tetragonal BiAgFr2Br2Cl4 [I4/mmm, no. 139] | r²SCAN+D3(BJ)-ATM (remark: doubtful: the cell and its end members may not have kept one structure) | energy of mixing from Fr2AgBiCl6 and Fr2AgBiBr6 in the Fm-3m structure: 4.705 meV/atom